r²SCAN gives rubidium aluminium sulfate (space group P-3m1, trigonal) a hole effective mass in the ab plane of 2.8 m_0 and an effective mass of holes in the c direction of 5.8 m_0.
HSE gives ordered GeS0.5Se0.5Te (space group C2, monoclinic) a calculated minimum direct energy gap of 1.221 eV.
r²SCAN with hybrid band edges predicts that the a-Zr0.9Al0.1O1.67N0.19–GaN interface (remark: a learned potential made the glass; this method failed a lab check: barrier for electrons) has a conduction-band offset ΔE_c (Zr0.9Al0.1O1.67N0.19 relative to GaN) of 1.103 eV.
r²SCAN gives TaFe4Au (space group F-43m, cubic) a tantalum site moment of -0.79 μ_B, an iron site moment of 2.62 μ_B and a gold site moment of 0.04 μ_B.
r²SCAN+rVV10 predicts that AgIn4AlSe8 (space group P-42m, tetragonal) has an atomic volume of 27.7 Å³ per atom.
r²SCAN predicts that CaMg2Al2N4 (space group Cm, monoclinic) (remark: signs depend on the cell's orientation) has an electrooptic constant r31 of -0.65 pm/V, an electrooptic constant r21 of 0.47 pm/V, an electrooptic constant r62 of -0.19 pm/V and an electrooptic constant r53 of -0.14 pm/V.
HSE gives Na3TbBi2Se6 (space group C2/m) (remark: 4f levels left out) a calculated energy band gap of 2.41 eV.
r²SCAN gives KMgP (space group P4/nmm, tetragonal) an energy spacing of the two uppermost valence bands of 0.00 eV.
r²SCAN gives TaRu4Au (space group F-43m, cubic) a Poisson's ratio (Voigt–Reuss–Hill average) of 0.379, a longitudinal sound velocity v_l (polycrystalline) of 5.042 km s⁻¹, a polycrystalline transverse sound velocity of 2.227 km s⁻¹ and a θ_D from elastic constants of 301.6 K.
spin-polarised G0W0 from r²SCAN (with PBEsol+U's spin-orbit coupling added) predicts that Mg2VO3 (space group P-3m1, trigonal) (start: r²SCAN) has an E_g (r²SCAN+G₀W₀+SOC) of 2.92 eV, a CBM exchange splitting Δ_ex (G₀W₀/r²SCAN + SOC) of 0.00 eV and an E(lowest empty d) − E_CBM (G₀W₀/r²SCAN + SOC) of 0.98 eV.
DD-RSH-CAM predicts that W on Ta's site in wolframite-type ScTaO4 (space group P2/c) has a trap level E_t − E_v (+1/0) of 4.44 eV, a trap depth E_c − E_t (+1/0) of 2.64 eV, a trap level E_t − E_v (−2/−3) of 6.16 eV and a trap depth E_c − E_t (−2/−3) of 0.92 eV.
r²SCAN+rVV10 predicts that Cs2PbO2 (space group P-1, triclinic) (calculated at 300 K) has a lattice thermal conductivity along the a axis within a single 100 nm grain of 0.78 W m-1 K-1, a lattice thermal conductivity κ_L of an individual 100 nm crystallite along the b axis of 0.57 W m-1 K-1 and a grain-interior phonon thermal conductivity parallel to c at 100 nm grain size of 0.53 W m-1 K-1.
HSE gives NbFeRuAl (space group F-43m, cubic) a calculated energy band gap of 0.77 eV.
r²SCAN gives CaAgInF6 (space group P42nm, tetragonal) a wavenumber ν̃ of the most intense IR line of 445 cm⁻¹, an I_IR of the strongest band of 379 km/mol, a total intensity of the IR-active modes of 2053 km/mol and a highest polar LO phonon frequency of 522 cm⁻¹.
r²SCAN+rVV10 predicts that Ca2AgSbSe4 (space group P2/m) has an energy spacing of the two uppermost valence bands of 0.00 eV.
r²SCAN gives MgNi5P (space group P4/mmm, tetragonal) a Mg-site V_zz of -0.19 ×10²¹ V/m², a η_Q(Mg) of 0.00, a magnitude of the Mg quadrupole coupling constant of 0.902 MHz, a highest-frequency Mg NQR line of 0.270 MHz, a P-site V_zz of 1.95 ×10²¹ V/m² and a η_Q(P) of 0.00.